compound, symmetry, system, method, remark, result, lab value
C17H12MnNO4, "P-1, #2", -, hybrid DFT (HSE06), -, calculated electronic band gap 3.34 eV, -
Ba3La4O9, "R32, #155", -, r2SCAN+D4, -, calculated Eg (direct) 3.347 eV, -
Cd2TeSe, "R3m, #160", conduction electrons, HSE06 + spin-orbit coupling, -, thermopower at 900 K for a doping level of 1e+18 cm⁻³ -355 μV K⁻¹; thermopower at 900 K for a doping level of 1e+19 cm⁻³ -180 μV K⁻¹; thermopower at 900 K for a doping level of 1e+20 cm⁻³ -64 μV K⁻¹, -
Pb2P2Se6, "P21/c, #14", -, "strained cells' levels (r2SCAN, without spin-orbit coupling)", -, hole deformation potential 1.2 eV, -
CaYMnZrO6, Cc, -, DFT (r2SCAN), -, formation energy -3.27 eV/atom, -
La2Pd3AgGe4, "C222, #21", "Si_Ge defect (site 1 of 3), 1 in 12", rev-vdW-DF2, -, D(E) averaged from about 0.4 eV below to about 0.4 eV above EF 0.475 states/eV per atom, -
filled skutterudite LaFe4P12(100) slab, -, "terminated by 4 P over 4 Fe and, on the other side, terminated by LaP4 over 4 P", DFT (r2SCAN), -, average surface energy 1.40 J/m2; mean surface stress (fxx + fyy)/2 (tension positive) 0.5 N/m, -
CuPd3O4, "Cmmm, #65", temperature: 300, "Boltzmann equation in PET-MAD, on a structure that the potential relaxed and DFT didn't", -, "Tr(κL)/3 at 300 K (BTE, ML interatomic potential) 44.90 W/m·K; highest principal lattice thermal conductivity at 300 K from the Peierls–Boltzmann equation with a machine-learned force field 53.49 W/m·K; smallest eigenvalue of κ_lat (ML potential, phonon BTE, T = 300 K) 35.73 W/m·K; κph anisotropy ratio (max/min, 300 K, MLFF + BTE) 1.50; mean lattice contribution to the thermal conductivity at 300 K with all elements monoisotopic (Boltzmann equation, machine-learnt potential) 48.46 W/m·K; MLIP-predicted mean relative line width of the phonon modes at 300 K from the Peierls-Boltzmann equation 0.61 %", -
glassy Ga2O3, -, "P_O defect, mean over sites, Fermi level at the valence band's top, against black P and O2 molecules", DFT (r2SCAN), the same calculation in HSE06 failed its lab check; a learned potential made the glass, formation energy of the defect with charge +1 3.11 eV; formation energy of the defect with charge 0 5.45 eV; formation energy of the defect with charge -1 7.04 eV, -
Na5P3O10, "C2/c, #15", -, DFT (r2SCAN), -, elastic constant C46 1.0 GPa, -
VTcN, P4/nmm, -, DFT (r2SCAN), -, magnetization M 0.00 μ_B/atom, -
SrNiGa6, "P4/mmm, #123", -, DFT (r2SCAN), -, D(EF) 0.25 per eV per atom, -
La2NiGe3, Pmm2, -, DFT (r2SCAN), -, La 5d partial density of states at the Fermi level per eV per La atom 0.60; La 4f partial density of states at the Fermi level per eV per La atom 0.054; Ni 3d partial density of states at the Fermi level per eV per Ni atom 0.32; Ge 4s partial density of states at the Fermi level per eV per Ge atom 0.018; Ge 4p partial density of states at the Fermi level per eV per Ge atom 0.13, -
FrCoTiOF5, "Imma, #74", -, r2SCAN+U, -, abs(CQ) for O 0.086 MHz; maximum oxygen nuclear quadrupole resonance (NQR) frequency 0.025 MHz, -
Ga2Te5, C2/m, (001) surface, r2SCAN+rVV10, -, surface IP 5.07 eV, -
La2PtGa7, "P4mm, #99", -, DFT (r2SCAN), -, interband ε2 at 3 eV 17; interband ε2 at 5 eV 8.1, -
bixbyite In2O3, "Ia-3, #206", "Li_In defect, site 24d at 0.28 0 0.25", DD-RSH-CAM, -, transition level ε(0/2-) measured from the VBM 2.57 eV; transition level ε(0/2-) measured down from the CBM 1.13 eV, -
PtCrSbO6, P42nm, -, hybrid DFT (HSE06), -, calculated electronic band gap 2.97 eV, -
CdI2-type NiTe2, -, -, r2SCAN+rVV10, -, formation energy -0.24 eV/atom, formation enthalpy = -21 kcal/mol (298 K)
Rb2CrCl4, I4/mmm, -, r2SCAN+U+rVV10, -, magnetization M 0.57 μ_B/atom, -
Ca5Pd2Ge, "I4/mcm, #140", -, DFT (r2SCAN), -, average Bader volume per Ca atom 16.8 Å3; average Bader volume per Pd atom 37.2 Å3; average Bader volume per Ge atom 52.9 Å3, -
RhIr5B4(001) slab, "C2/m, #12", terminated by Ir over B, DFT (r2SCAN), -, vacuum work function 5.15 eV, -
Fe3Al4, "I4/mmm, #139", -, DFT (r2SCAN), the magnetic order is undecided, magnetization M 0.60 μ_B/atom, -
La3Zn2In, P4/mmm, -, DFT (r2SCAN), -, zinc electric field gradient (Vzz) 0.55 ×10²¹ V/m²; Zn quadrupolar asymmetry parameter ηQ 0.00; abs(CQ) for Zn 1.61 MHz; maximum zinc nuclear quadrupole resonance (NQR) frequency 0.483 MHz; indium electric field gradient (Vzz) -8.78 ×10²¹ V/m²; In quadrupolar asymmetry parameter ηQ 0.00, -